Calculated properties

r2SCAN meta-GGA run on ScMnN₂ (space group P4̄b2, tetragonal) finished: density = 5.07 g/cm³, cohesive energy = 5.58 eV/atom, states at Fermi level = 0.058 per eV per atom
r2SCAN meta-GGA run on monoclinic Y₄Al₂O₉ finished: density = 4.51 g/cm³, energy above competing phases = 20 meV/atom, cohesive energy = 6.98 eV/atom; vs expt.: density = 4.497 g/cm³ (ceramic, 99.5% dense, spark plasma sintered at 1800 C, Archimedes)
r2SCAN meta-GGA run on GaPt₂Ca₂ (space group C2/c, monoclinic) finished: density = 8.51 g/cm³, energy above competing phases = -59 meV/atom, cohesive energy = 4.72 eV/atom, states at Fermi level = 0.30 per eV per atom
r2SCAN meta-GGA run on Cu3Au-type SnPt₃ finished: density = 17.91 g/cm³, energy above competing phases = -48 meV/atom, cohesive energy = 5.44 eV/atom, states at Fermi level = 0.30 per eV per atom
r2SCAN meta-GGA run on La4SnPb3O4 (space group I4mm) finished: density = 7.817 g/cm³, mean distance to the nearest neighbour = 2.655 Å, lattice constant a = 5.861 Å, lattice constant c = 16.82 Å, mean distance from Sn to its 4 nearest neighbours = 3.197 Å, mean distance from Pb to its 4 nearest neighbours = 3.207 Å
r2SCAN+rVV10 run on ordered CdTe₀.₇₅Se₀.₂₅ (space group I4̄2m, tetragonal) finished: density = 5.74 g/cm³, energy above competing phases = 7 meV/atom, cohesive energy = 2.50 eV/atom
r2SCAN+rVV10 run on Bi₂Pb₂Te₂Se₃ (space group P3̄m1, trigonal) finished: density = 7.83 g/cm³, energy above competing phases = 0 meV/atom, cohesive energy = 3.20 eV/atom
r2SCAN meta-GGA run on NiRuFe₈ (space group P3m1, trigonal) finished: density = 8.229 g/cm³, mean distance to the nearest neighbour = 2.551 Å, lattice constant a = 2.561 Å, lattice constant c = 21.54 Å, mean distance from the Ru site to its 12 nearest neighbours = 2.585 Å